DFT results

zinc-blende AlAs | GGA-PBEsol | unit cell volume (8 atoms): 183.7 Å³
SiS2-type BeCl2 | PBE+D3(BJ) | unit-cell volume (12 atoms): 265.2 Å³
Mg7Pd2Zn [P3m1] | r2SCAN meta-GGA | unit cell volume: 200.3 Å³ | number of atoms in the cell: 10
NbWC2 [P4/mmm] | DFT-LDA | volume of the conventional unit cell (Z = 1): 41.90 Å³ | volume per atom: 10.48 Å³
WMoCSi [P3m1] | PBE+SOC | volume of the conventional unit cell: 50.50 Å³ | number of formula units Z: 1
Cs2PuBr4 [I4/mmm] | r2SCAN+U | conventional cell volume: 634.3 Å³ | number of atoms in the cell: 14
Sc2Rh4InAl [P4/mmm] | PET-OMAD-S (machine-learned potential) | cell volume V: 122.4 Å³ | number of atoms in the cell: 8
MgHfAl [P-6] | r2SCAN meta-GGA | unit cell volume (Z = 26): 1551 Å³